Formula & Symmetry & System & Theory & Remark & Result \\
\hline
Sr7CaMn3Ti5O24 & Cm & - & r²SCAN+U & - & hull distance 18 meV atom⁻¹; calculated density 5.20 g/cm3 \\
Pr2Ti3O8Cl2 & Pbcn & - & DFT-r2SCAN & - & electric field gradient (EFG) Vzz at chlorine nuclei -3.64 ×10²¹ V/m²; (Vxx − Vyy)/Vzz at the Cl site 0.94; Cl quadrupolar coupling constant CQ (absolute value) 7.19 MHz; highest zero-field quadrupole resonance frequency of the Cl nuclei 4.09 MHz \\
PtNiCu2 & I4/mmm & neutral copper vacancy, 32 atoms per supercell, pure elements as reference & PET-OMat-S (machine-learned potential) & - & formation energy 1.4 eV \\
KAuSe2 & P4/mbm & (100) plane strained biaxially by -2% & PET-MAD-S 1.6 (machine-learned potential) & - & wavenumber of the lowest-lying optical phonon at the Brillouin zone centre (negative if imaginary) 23.57 cm^-1 \\
P63/mmc C(0001) on P21/m TiS3(001) & - & - & r²SCAN+rVV10 & this method failed a lab check: work of separation & work of interfacial separation 0.34 J/m^2 \\
Sc4Co7Ge6 & Im-3m & (100) surface, ending in half a plane of Sc4Co2 over Ge & DFT-r2SCAN & - & tensile surface stress τ averaged over in-plane directions 1.3 N/m \\
hafnon (HfSiO4) & - & - & G0W0 from r²SCAN, before the exciton & - & one-shot GW bandgap before subtracting the exciton binding energy 8.22 eV \\
κ-Fe3AlC (111) surface & Pm-3m & - & DFT-PBEsol & - & surface energy per unit area 2.8 J/m^2 \\